Computed values

## Pb2Hg2SSe3 [Cm]
DFT (LDA) results
remark: doubtful: the gap is so narrow that the bands may be inverted
mean electron mass: 0.18 m_e

## Al3PO7 [#160]
PBEsol+D3(BJ) results
mean electron mass: 0.43 m_e

## Ra2Sr2Sb2O [#139]
r2SCAN+rVV10 results
mean electron mass: 0.25 m_e

## C8H20F6N4O6PRh2 [#2]
r2SCAN+rVV10 results
mean electron mass: 34.00 m_e